DFT results

We ran r2SCAN on AlMnRuTa (P4mm) and found that its real part of the dielectric function at 633 nm is 7.0 and its imaginary part of the dielectric function at 633 nm is 25.
We ran r2SCAN on VMnAl2 (F-43m) (remark: without LO-TO splitting) and found that its ω_max(Γ) is 431 cm^-1.
We ran r2SCAN on Ge3PPd4Sr2 (P-4m2) and found that its mean Bader charge on strontium atoms is 1.42 e, its mean Bader charge on palladium atoms is -0.59 e, its mean Bader charge on germanium atoms is 0.01 e and its mean Bader charge on phosphorus atoms is -0.52 e.
When YNbO3 (Pca21) is calculated with DD-r2SCANH with spin-orbit coupling, the theoretical band gap Eg is 2.45 eV.